Computed values

crystal & symmetry & case & method & m*h,cond (HSE06 bands) [m₀] \\
\hline
CdZnTe2 & P-4m2 & carriers: holes & a thermal average over PBEsol's bands (fitted to HSE06's, with spin-orbit coupling) & 0.491 \\